Computed values

| compound | symmetry | case | functional | remark | result |
|---|---|---|---|---|---|
| triclinic Mg4 N4 Ti1 | P-1, triclinic | - | r2SCAN meta-GGA | - | volume 11.9 A^3/atom |
| orthorhombic Au1 Ba1 S3 Y1 | Cmcm, orthorhombic | - | r2SCAN meta-GGA | - | V$_{zz}$ at the Ba nucleus -2.85 ×10²¹ V/m²; magnitude of C$_Q$(Ba) 16.2 MHz; highest Ba NQR frequency 8.16 MHz; V$_{zz}$ at the Y nucleus 3.07 ×10²¹ V/m²; asymmetry parameter of the electric field gradient at Y 0.13 |
| trigonal Pm6 S14 Si2 Zn1 | P3, trigonal | - | r2SCAN meta-GGA | 4f levels left out | E_above_hull 0.0 meV/atom; ρ$_{calc}$ 4.73 g/cc |
| LaRh6Ge3Sb | P-6m2 | - | r2SCAN meta-GGA | - | compression modulus 180 GPa |
| tetragonal Al1 Mg2 Si2 | P4/mbm, tetragonal | - | r2SCAN meta-GGA | - | Bader volume averaged over Mg sites 6.4 Å3; Bader volume averaged over Al sites 13.1 Å3; Bader volume averaged over Si sites 31.6 Å3 |
| cubic Pd4 Se8 Sn1 | F-43m, cubic | - | r2SCAN meta-GGA | metallic, and in good metals electrons carry most of the heat | B/G ratio 4.11; v$_l$ 3.14 km/s; transverse wave speed c$_T$ 1.34 km/s; mean acoustic wave velocity 1.52 km/s; Θ$_D$ 157 K; theoretical minimum κ$_L$ 0.39 W/(m K) |
| tetragonal Ag1 Ba1 Ga1 Mg2 | I4mm, tetragonal | - | DFT (PBEsol) | doubtful: it relaxed to a cell whose proportions differ from the given one's by over 8% | heat of formation -0.27 eV/atom |
| triclinic Eu1 H6 O16 S4 | P-1, triclinic | - | r²SCAN+rVV10 | - | energy separation to the next valence band of the same spin 0.01 eV |
| tetragonal Al2 Hf1 V1 | I4/mmm, tetragonal | - | HSE06 hybrid DFT | - | wavenumber of the lowest-lying optical phonon at the Brillouin zone centre (negative if imaginary) 33.21 1/cm |
| monoclinic Ce1 Rb3 S6 Sc2 | C2/m, monoclinic | - | r²SCAN+rVV10 | - | V$_{zz}$ at the Sc nucleus 0.58 ×10²¹ V/m²; asymmetry parameter of the electric field gradient at Sc 0.14; magnitude of C$_Q$(Sc) 3.10 MHz; highest Sc NQR frequency 0.663 MHz |
| tetragonal Nb1 Pd9 Sn2 | P4/mmm, tetragonal | - | r2SCAN meta-GGA | - | bare intraband plasma frequency ħω_p 2.36 eV; smallest principal Drude plasma energy ħω_p 1.90 eV; −ε′/ε″ (633 nm) 0.04; solar absorptance α$_s$ (opaque) 37 %; luminous transmittance T$_{lum}$ for a 10 nm thin film 14 %; width of the hyperbolic region 0.00 eV |
| tetragonal O1 Sc1 Se2 Y1 | P4/nmm, tetragonal | - | r2SCAN meta-GGA | - | E_above_hull 88 meV/atom; atomisation energy per atom 5.83 eV/atom; ρ$_{calc}$ 4.94 g/cc |
| rhombohedral Al1 Ga1 Sb2 | R3m, rhombohedral | vanadium on the Ga site | HSE06 hybrid DFT | - | E(-1/0) - E$_{VBM}$ 0.73 eV; E$_{CBM}$ - E(-1/0) 0.32 eV |
| TiNb4 | Fmmm | - | MACE-MPA-0 (machine-learned potential) | - | heat of formation 0.02 eV/atom |
| orthorhombic Ge1 Te4 V1 | Cmc2$_1$, orthorhombic | - | r²SCAN+rVV10 | - | E_above_hull 64 meV/atom; atomisation energy per atom 3.40 eV/atom; ρ$_{calc}$ 6.28 g/cc; E$_{form}$ (SOC) -0.227 eV/atom |
| Be (0001) bonded to TiO2-terminated SrTiO$_3$ (001) | - | - | r²SCAN+rVV10 | - | interlayer distance at the interface 2.49 angstrom |